First-principles data

At the PBEsol level, K$_{4}$H$_{3}$I [Pm$\bar{3}$m] shows a mean electronic relative permittivity of 2.847, a long-wavelength refractive index (mean over directions) of 1.687 and a birefringence (extraordinary less ordinary index) of 0.000.
According to r2SCAN+rVV10, PdZrSe2S2 [P-3m1] (temperature: 300) has a share of the heat-carrying phonons' scattering that is by four-phonon collisions at 300 K by the Boltzmann equation in r2SCAN of 7 % and a free path beyond which half of the heat is carried at 300 K by the Boltzmann equation in r2SCAN of 80.1 nm.
At the PBE+D3(BJ) level, PtPdTe$_{2}$SeS [Pm] ((2+2) SL) shows a volume of 21 Å³/atom.
At the r2SCAN level, Hg$_{3}$Cd$_{3}$Sb$_{4}$Se$_{12}$ [R3] shows a formation energy of -0.4 eV/atom.